First-principles data

Y5Ni2Zn [I4/mcm] by DFT (r2SCAN) → nearest neighbours (Ni–Ni) 2.71 Å, nearest neighbours (Y–Ni) 2.85 Å, nearest neighbours (Y–Zn) 3.21 Å